First-principles data

At the r2SCAN+U level, LiBe2CrO4 [P3m1, No. 156] shows a conventional cell volume of 62.40 Å³ and a number of formula units Z of 1.
According to r2SCANh, BaMgIn2 [Fm-3m, No. 225] has a conventional cell volume of 481.1 Å³ and a number of atoms in the cell of 16.
According to r2SCAN+rVV10, Sc2Zr8Ir9AuSb10 [Cm, No. 8] has a cell volume of 1263 Å³, a number of atoms in the cell of 60 and a volume per atom of 21.05 Å³.
According to PBEsol, Nb2O5 [C2/m, No. 12] (remark: doubtful: a label or description may not fit the structure that was computed) has a unit cell volume of 245.5 Å³ and a number of atoms in the cell of 14.